1. beta-NaFeO2-type LiFeO2: r²SCAN+U unit cell volume 176.6 Å³, number of formula units Z 4
2. C15H9N3O2 (#2): r²SCAN+rVV10 unit cell volume 548.7 Å³, number of atoms in the cell 58
3. Ba2Au6Tl5In (#6): DFT-PBEsol unit cell volume (14 atoms) 349.7 Å³
4. Pb3(PF6)F5 (#38): r²SCAN+rVV10 cell volume (30 atoms) 424.8 Å³
5. Na2O (Fm-3m): DFT (LDA) cell volume V 159.1 Å³, number of atoms in the cell 12
6. Ni4GeSi3 (Pm): DFT-PBE unit-cell volume 100.8 Å³, number of formula units Z 1
7. rhombohedral MoS2: PBE+D3(BJ) cell volume (hexagonal axes, Z = 3) 154.5 Å³
8. AuAg4 (R-3m): PW91 unit cell volume (hexagonal axes) 266.8 Å³, number of formula units Z 3
9. AlIn3Ga4N6Sb2 (#6): DFT-PBEsol unit cell volume 258.7 Å³, number of formula units Z 1
10. AuNi2In (I-4m2): BEEF-vdW unit cell volume (Z = 2) 122.4 Å³, volume per atom 15.30 Å³
11. Cd3Pt4Ag (#139): HSE12 cell volume V (16 atoms) 268.7 Å³, volume per atom 16.79 Å³
12. Ca6TcO8 (#225): DFT (r2SCAN) volume of the conventional unit cell 843.6 Å³, number of formula units Z 4, volume per atom 14.06 Å³
13. SnSi2 (#191): MACE-MPA-0 (machine-learned potential) unit cell volume 62.18 Å³, number of atoms in the cell 3, volume per atom 20.73 Å³
14. ordered W0.75Mo0.25Ta2 (#71): EAM (force field) volume of the conventional unit cell (24 atoms) 411.7 Å³
15. Ba2CuZn (#160): DFT-PBEsol unit cell volume (hexagonal axes) 424.9 Å³, number of atoms in the cell 12, volume per atom 35.41 Å³
16. CsCeCdSe3 (#63): vdW-DF-cx volume of the unit cell (24 atoms) 771.4 Å³